1. BaCdS2 (space group Pnma, #62): PBEsol, with HSE06's band energies relative contribution of acoustic phonons to the resistivity for conduction electrons, to the nearest 5 per cent 0.00 %, electron transport relaxation time τ_e 10 fs, electron mobility along the highest-mobility axis (full matrix elements) 67 cm²/(V s), thermopower magnitude at an electron density of 10¹⁸ cm⁻³ from the same model 330 μV/K, conduction-band density-of-states mass from the HSE06 band structure 0.32 m_0, electron mobility weighted by the density-of-states effective mass to the power 3/2 10 cm²/(V s)
2. Ti2N2S (space group Cmc21, #36), uniaxially strained by -2% along [001]: LDA calculated min. direct gap 1.255 eV
3. InS (space group R3m, #160): r2SCAN and r2SCAN+rVV10 (remark: signs depend on the cell's orientation) linear electro-optic coefficient r22 -2.65 pm/V, linear electro-optic coefficient r33 -0.74 pm/V, linear electro-optic coefficient r51 0.27 pm/V, linear electro-optic coefficient r13 0.13 pm/V
4. In2Sc2AlN5 (space group R3m, #160): r2SCAN+rVV10 calculated electronic band gap 1.39 eV
5. Ba5Sr5Mg2 (space group C2/m, #12): r2SCAN net magnetic moment μ 0.00 Bohr magnetons per atom
6. BaZrN2 (space group P4/nmm, #129): r2SCAN (remark: without LO-TO splitting) top zone-centre optical mode 713 cm⁻¹
7. CrB-type NiB: r2SCAN shear modulus G 121 GPa, Young's modulus E 318 GPa
8. Cs2BeTiS4 (space group Fddd, #70): r2SCAN r2SCAN gap without SOC 2.42 eV
9. Sc2SbS (space group Pnma, #62): r2SCAN V/N 22.1 A^3/atom
10. γ′-TiNi3: LDA ⟨v_F⟩ 1.855 10⁵ m/s
11. NaZnBiSb (space group I4/mmm, #139): LDA (remark: doubtful: it relaxed to a cell whose proportions differ from the given one's by over 8%) V/N 24.3 A^3/atom
12. ML WSSe (Se side down) supported on ZrSiTe: r2SCAN+rVV10 with HSE06 band edges (remark: this method failed a lab check: a barrier's change between two contacts, against spectra) electron barrier height 1.605 eV, hole barrier height 0.325 eV